First-principles data

crystal	symmetry	system	theory	remark	change of the net moment by a vacancy [μB]
Bi<sub>2</sub>TiO<sub>5</sub> (bismuth titanium oxide)	Cmc2<sub>1</sub>	neutral O vacancy defect (v<sub>O</sub>)	r2SCAN+rVV10	-	0.00
Ho4Tl5	P63/mcm	neutral Tl vacancy	r²SCAN	4f moments left out	0.00
CaPbCdHfO<sub>6</sub>	R3	neutral O vacancy defect (v<sub>O</sub>)	r²SCAN	-	0.00
face-centered cubic iridium	-	neutral monovacancy (v<sub>Ir</sub>)	r²SCAN	-	0.00